DFT results

Within r²SCAN, Cs2K2TeO5 [P42/mnm] is found to have a principal EFG component V$_{zz}$ at the K site of 2.76 ×10²¹ V/m², an EFG asymmetry parameter η at the K site of 0.70, a magnitude of the K quadrupole coupling constant of 4.02 MHz, a highest ν$_{NQR}$(K) of 2.17 MHz, a principal EFG component V$_{zz}$ at the Te site of 3.96 ×10²¹ V/m² and an EFG asymmetry parameter η at the Te site of 0.37.
Within r²SCAN+rVV10, Bi4GeTe7 [P-3m1] is found to have a principal EFG component V$_{zz}$ at the Ge site of 0.45 ×10²¹ V/m², an EFG asymmetry parameter η at the Ge site of 0.00, a magnitude of the Ge quadrupole coupling constant of 2.15 MHz and a highest ν$_{NQR}$(Ge) of 0.358 MHz.
CoY$_{3}$O$_{6}$ [Cmc2$_{1}$] was studied in r²SCAN+U shifted to the HSE06 gap, where its long-wavelength refractive index equals 1.99, its ε$_{∞}$ equals 3.96, its real part of the complex refractive index at 589 nm equals 2.05, its static electronic birefringence equals 0.108, its Δn at 589 nm equals 0.132 and its Abbe number equals 23.
Within r²SCAN, LuCuS2 [P3m1] is found to have an ordinary index of refraction n$_{o}$ (E ⊥ c) of 2.791 and a n$_{c}$ of 2.741.